Calculated properties

Ti2S3Se (No. 6); r²SCAN+rVV10; formation enthalpy -1.53 eV atom⁻¹
CaFe2Si2 (I4/mmm), Ca 2p core level, reference: calcium, in space group 225; r2SCAN meta-GGA; XPS binding energy referenced to EF 344.74 eV; XPS chemical shift -1.46 eV; initial-state contribution to the binding energy shift -2.08 eV; screening contribution to the core-level shift 0.62 eV
Cd5In2Te8 (No. 119); r2SCAN meta-GGA; maximum directional lattice thermal conductivity at 300 K from the Boltzmann transport equation with r2SCAN 2.89 W/(m·K)
Al28Ti3O45 (P321); r2SCAN meta-GGA; atomic volume 8.6 Å3/atom